Simulation summary

crystal	symmetry	system	theory	remark	result	measured
ZnCoTe₂ (zinc cobalt telluride)	P4̄m2	-	DFT-LDA	doubtful: it relaxed to a cell whose proportions differ from the given one's by over 8%	energy of formation -0.02 eV/atom	-
ScNb2Mo	Immm	-	r²SCAN	-	phonon-limited resistivity at 300 K 44.6 μΩ cm	-
C10H19NO	P21	-	r2SCAN+rVV10	-	electron density of states mass 2.6 m_e; effective density of conduction states at 300 K 1e+20 per cm³; distance to the next conduction band 0.07 eV; hole mass 18 m_e; hole density of states mass 11 m_e; effective density of valence states at 300 K 9.5e+20 per cm³	-
aluminum nitride	P4₂/mnm	under uniaxial strain of +3% in the [110] direction, other dimensions fixed	HSE06+BSE	-	refractive index at 589 nm with excitons 2.193	unstrained AlN (P63mc): refractive index 2.15 (infrared)
ordered Hf₀.₅Zr₀.₅S₃	Pm	for T = 300 K	r2SCAN+rVV10	-	lattice thermal conductivity (a) 10 W/(m K); lattice thermal conductivity (b) 22 W/(m K); lattice thermal conductivity (c) 1.8 W/(m K)	-
α-alumina	-	C_Al-N_O pair	HSE	-	net spin moment (charge 0) 0 μB; net spin moment (charge -2) 0 μB; net spin moment (charge -3) 1 μB	-
Sr₂SH₂	I4/mmm	-	GGA-PBEsol	-	lowest optical phonon at the zone centre (negative if imaginary) 95.62 cm⁻¹; mean electronic relative permittivity 4.848; long-wavelength refractive index (mean over directions) 2.202; birefringence (extraordinary less ordinary index) 0.032	-
Ag₂AlO₂ (silver aluminum oxide)	R3̄m	-	r²SCAN	-	calculated band gap 0.00 eV	-
a-Si₂Ta₂O₉ on a 4H-SiC substrate	-	-	r2SCAN with hybrid band edges	a learned potential made the glass	hole barrier 2.582 eV	-
Na2MnTiSe4	P2/m	-	r2SCAN + spin-orbit coupling	-	magnetic anisotropy constant 0.12 MJ/m³; magnetic anisotropy energy 0.062 meV per magnetic atom; magnetic anisotropy field 0.86 T; magnetic hardness parameter 1.13; bound on the energy product 23 kJ/m³; spin magnetisation 0.34 T	-
ScGaO₃ (scandium gallium oxide)	C2/c	(001) surface, 5.3 Å thin film	HISS	-	calculated smallest direct gap 5.634 eV	-
Ti₂SbTe	P6̄m2	-	r2SCAN+rVV10	the magnetic order is undecided	net moment 0.00 μB/atom	-
GaSnS2	I4/mcm	-	r²SCAN	-	nearest neighbours (Ga–S) 2.32 Å; nearest neighbours (Sn–S) 2.97 Å	-
C₃₂H₂₈Ag₂F₂N₂O₄	P1̄	-	r2SCAN+rVV10 shifted to the HSE06 gap	-	refractive index at 589 nm (at 30° from b) 1.59; refractive index at 589 nm (at 38° from a) 1.89; refractive index at 589 nm (at 43° from c) 1.98	-
Zr3Ni4Bi2Sb2	I-42m	-	r²SCAN	-	nearest neighbours (Zr–Ni) 2.55 Å; nearest neighbours (Ni–Bi) 2.62 Å; nearest neighbours (Ni–Sb) 2.65 Å	-
LaAuIn₆ intermetallic	P4/mmm	-	r²SCAN	-	elastic constant (C11) 67.6 GPa; elastic constant (C12) 62.1 GPa; elastic constant (C13) 49.6 GPa; elastic constant (C33) 94.2 GPa; elastic constant (C44) 22.8 GPa; elastic constant (C66) 19.5 GPa	-